crystal	space group	system	functional	remark	result
rhombohedral ordered PbZr<sub>0.5</sub>Ti<sub>0.5</sub>O<sub>3</sub>	R3m	substitutional fluorine on the oxygen site, site multiplicity 9, Wyckoff letter b, coordinates 0.17, 0.83, 0.29	r²SCAN with HSE06 band edges	further charges may be stable	transition level above valence band (+1/0) 3.25 eV; transition level below conduction band (+1/0) 0.63 eV
non-crystalline Ga<sub>0.08</sub>Ge<sub>0.11</sub>Se<sub>0.81</sub>	-	-	r²SCAN+rVV10	a learned potential made the glass	density 4.260 g/cm³; Young's modulus 15.604 GPa; mean coordination 2.437; mean bond length 2.382 Å; formation energy -0.136 eV/atom
monoclinic H₆O₂UF₆	C2/m, #12	-	r²SCAN+rVV10	-	mean Bader basin volume (U) 17.7 Å³; mean Bader basin volume (O) 18.3 Å³; mean Bader basin volume (H) 1.2 Å³; mean Bader basin volume (F) 17.4 Å³
hexagonal CuMg<sub>3</sub>Sc<sub>3</sub>Ge<sub>2</sub>	P-62m	-	r2SCAN	-	permittivity at 633 nm (ε1) 2.7; permittivity at 633 nm (ε2) 30